First-principles data

Q: What does OFR2 give for Ti5Ta (No. 189)?
A: The unit cell volume (6 atoms) is 103.0 Å³.

Task: estimate the HISS result for GdSbO4 (No. 13).
Answer: unit cell volume 153.3 Å³ and number of formula units Z 2

Task: estimate the r²SCAN+rVV10 result for Hg4I (No. 191).
Answer: unit cell volume (Z = 1) 160.7 Å³ and volume per atom 32.14 Å³

Task: estimate the HSE06 result for Cr2MoCo5 (Cmmm).
Answer: unit cell volume 172.6 Å³ and number of atoms in the cell 16